Simulation summary

- BaRu2P2 [I4/mmm]: r²SCAN energy above the ground-state hull 0.0 meV per atom, cohesive energy 5.36 eV atom⁻¹, density of states at the Fermi level 0.32 per eV per atom, bare Sommerfeld coefficient 3.80 mJ/(mol K²), density ρ 6.69 g/cc
- IrCu2Zn6 [P-3m1]: r²SCAN energy above the ground-state hull 89 meV per atom, cohesive energy 2.74 eV atom⁻¹, density of states at the Fermi level 0.30 per eV per atom, bare Sommerfeld coefficient 6.30 mJ/(mol K²), density ρ 9.88 g/cc, SOC-corrected formation energy -0.101 eV atom⁻¹